DFT results

ZnFeCrO4 (Imma) by r2SCAN+U → nearest-neighbour Zn–O distance 1.96 Å, nearest-neighbour Cr–O distance 1.99 Å, nearest-neighbour Fe–O distance 2.02 Å
Rb2K2Sb2O5 (Cm, No. 8) by r2SCAN → nearest-neighbour Sb–O distance 1.91 Å, nearest-neighbour K–O distance 2.62 Å, nearest-neighbour Rb–O distance 2.93 Å
CuSeO3 (P-1) by r2SCAN → nearest-neighbour Se–O distance 1.67 Å, nearest-neighbour Cu–O distance 1.91 Å
Pd8Ge2As (Immm, No. 71) by r2SCAN → nearest-neighbour Pd–As distance 2.52 Å, nearest-neighbour Pd–Ge distance 2.53 Å
CrICl2 (C2/m, No. 12) by r2SCAN+U+rVV10 → nearest-neighbour Cr–Cl distance 2.36 Å, nearest-neighbour Cr–I distance 2.71 Å
La3GaBr3 (Pm-3m, No. 221) by r2SCAN+rVV10 → nearest-neighbour La–Br distance 3.05 Å, nearest-neighbour La–Ga distance 3.05 Å
Pd3CuSb (P21/m, No. 11) by r2SCAN → nearest-neighbour Pd–Cu distance 2.55 Å, nearest-neighbour Pd–Sb distance 2.67 Å
La2Pd5Ag (I4/mmm, No. 139) by r2SCAN → nearest-neighbour La–Pd distance 2.97 Å, nearest-neighbour Pd–Ag distance 2.97 Å, Pd–Pd nearest-neighbor distance 2.97 Å
Mn(VO)2(PO4)2 (P21/c, No. 14) by r2SCAN+U → nearest-neighbour P–O distance 1.52 Å, nearest-neighbour V–O distance 1.66 Å, nearest-neighbour Mn–O distance 2.11 Å
Cs4Pa3US12 (Im-3m) by r2SCAN+rVV10 → nearest-neighbour U–S distance 2.62 Å, nearest-neighbour Pa–S distance 2.63 Å, nearest-neighbour Cs–S distance 3.72 Å
K5Np2F12 (C2/m) by r2SCAN → nearest-neighbour Np–F distance 2.27 Å, nearest-neighbour K–F distance 2.57 Å
K3YPu2O9 (P-3m1) by r2SCAN → nearest-neighbour Pu–O distance 2.01 Å, nearest-neighbour Y–O distance 2.25 Å, nearest-neighbour K–O distance 3.00 Å
Mg2Au (P-62m, No. 189) by r2SCAN → nearest-neighbour Mg–Au distance 2.70 Å
Ti2Rh5Ir (Pbam) by r2SCAN → nearest-neighbour Rh–Ir distance 2.70 Å, Rh–Rh nearest-neighbor distance 2.70 Å, nearest-neighbour Ti–Rh distance 2.70 Å
AuInTe2 (I-42m, No. 121) by r2SCAN+rVV10 → nearest-neighbour Au–Te distance 2.58 Å, nearest-neighbour In–Te distance 2.85 Å
Sr2GeO4 (strontium orthogermanate) (Pnma, No. 62) by r2SCAN → nearest-neighbour Ge–O distance 1.73 Å, nearest-neighbour Sr–O distance 2.34 Å